DFT results

Sr2Pd4GeP3 (space group P-4m2) was studied in DFT (r2SCAN), where its average net Bader charge per Sr atom equals 1.41 e, its average net Bader charge per Pd atom equals -0.36 e, its average net Bader charge per Ge atom equals 0.16 e and its average net Bader charge per P atom equals -0.51 e. InxAl1−xP (x = 0.8125)/InxGa1−xAs (x = 0.5) (substrate: InP(001)) was studied in HSE06+SOC, where its conduction band lineup (In0.5Ga0.5As measured from In0.8125Al0.1875P) equals -0.537 eV, its valence band lineup (In0.8125Al0.1875P measured from In0.5Ga0.5As) equals -0.487 eV, its computed energy gap of In0.8125Al0.1875P equals 1.676 eV and its computed energy gap of In0.5Ga0.5As equals 0.652 eV. Within DFT (r2SCAN), Zn2Y2GeSi (space group Pmmn) is found to have a DOS at the Fermi level of 0.44 per eV per atom. Nb2TaAsSb2 (space group Imm2) was studied in DFT-PBEsol, where its lowest zone-center optical phonon frequency (negative if imaginary) equals 38.10 cm^-1. Within DFT (r2SCAN), Na3Mg2RhO6 (space group C2/m) is found to have a largest local spin moment inside an integration sphere of 0.96 Bohr magnetons. Within DFT (r2SCAN), Ga5Cu2Ti4 (space group P2/m) is found to have a Ti 3d PDOS per atom integrated over occupied states of 3.0, a titanium 3d band centre (filled states only, Fermi level at zero) of -1.61 eV, a Cu 3d PDOS per atom integrated over occupied states of 9.6, a copper 3d band centre (filled states only, Fermi level at zero) of -3.55 eV, a Ga 4s PDOS per atom integrated over occupied states of 1.1 and a gallium 4s band centre (filled states only, Fermi level at zero) of -6.72 eV. Zn2LiRu (space group P4/mmm) was studied in vdW-DF3-opt1, where its lowest zone-center optical phonon frequency (negative if imaginary) equals 110.7 cm^-1. IrNbSi (space group P21/m) was studied in DFT (r2SCAN), where its ε2 at 0.5 eV excluding the intraband (Drude) term equals 39, its ε2 at 0.75 eV excluding the intraband (Drude) term equals 27, its ε2 at 1 eV excluding the intraband (Drude) term equals 26, its ε2 at 1.25 eV excluding the intraband (Drude) term equals 27, its ε2 at 1.5 eV excluding the intraband (Drude) term equals 32 and its ε2 at 2 eV excluding the intraband (Drude) term equals 30.